{"formula": "FrHgF3", "sg": "Pm-3m, #221", "xc": "HSE", "theoretical VBM–CBM gap [eV]": 2.36}
{"formula": "LiPF6 (lithium hexafluorophosphate)", "sg": "R-3, #148", "case": "electrons", "xc": "r2SCAN with spin–orbit coupling", "peak thermoelectric power factor per relaxation time at room temperature [×10¹⁰ W/(m K² s)]": 3.6, "peak thermoelectric power factor per relaxation time at 600 K [×10¹⁰ W/(m K² s)]": 10, "peak thermoelectric power factor per relaxation time at 900 K [×10¹⁰ W/(m K² s)]": 18}
{"formula": "2H-molybdenum diselenide", "case": "electrons", "xc": "HSE06 with spin–orbit coupling", "Seebeck coefficient α for a doping density of 1e+18/cm³ at room temperature [uV/K]": -577, "Seebeck coefficient α for a doping density of 1e+19/cm³ at room temperature [uV/K]": -380, "Seebeck coefficient α for a doping density of 1e+20/cm³ at room temperature [uV/K]": -196, "Seebeck coefficient α for a doping density of 1e+21/cm³ at room temperature [uV/K]": -78}
{"formula": "ScSnN", "sg": "P-6m2", "case": "at 10 GPa", "xc": "WC", "average DOS within approximately ±0.2 eV of the Fermi level [states/eV per atom]": 0.223}
{"formula": "NiSi2 on InGaP2(001)", "xc": "r²SCAN", "specific interfacial energy [J m-2]": 0.26}
{"formula": "KNpTaO6", "sg": "Imma", "xc": "r²SCAN", "net spin moment [μB per atom]": 0.00}
{"formula": "K2NbF7 (potassium heptafluoroniobate)", "sg": "P21/c, #14", "xc": "r²SCAN", "energy above the ground-state hull [meV/atom]": 0.0, "cohesive energy (E_coh) [eV per atom]": 4.81, "ρ [g/cm3]": 3.25, "experiment": "density 3.21 g/cm³ (monoclinic)"}
{"formula": "C20H18N4O15P2V4", "sg": "P-1", "xc": "r2SCAN+rVV10", "mean atomic volume [Å3/atom]": 10.3}